Simulation summary

Ba3MgRe2O9 [P-3m1]; HSE06 hybrid DFT; calculated minimum direct band gap: 1.21 eV
antiperovskite Ca3SnO [Pm-3m]; GW (G0W0@HSE06); calculated minimum direct band gap: 0.71 eV; QP weight at the VBM: 0.74; Z factor at the conduction band edge: 0.74
defect chalcopyrite ZnIn2Te4; AM05; calculated minimum direct band gap: 0.91 eV [expt.: smallest direct gap 1.87 eV (reflectivity)]
CuPu3S6 [Cmc21]; HSE06 hybrid DFT; calculated minimum direct band gap: 0.63 eV
K2Li4SbAs [Pmm2]; HSE06 hybrid DFT; calculated minimum direct band gap: 1.30 eV; calculated fundamental gap including spin–orbit effects: 1.26 eV; calculated minimum vertical band gap in the presence of SOC: 1.26 eV
NaGaH3BP2O10 [C2/c]; HSE06 hybrid DFT; calculated minimum direct band gap: 7.32 eV; calculated fundamental gap including spin–orbit effects: 7.31 eV
ZnSn2Sb2 [C2]; HSE06+D3; calculated minimum direct band gap: 0.54 eV; crystal density: 5.89 g/cm^3
C6H8Br2O2S [P-1]; r2SCAN+rVV10; calculated minimum direct band gap: 3.48 eV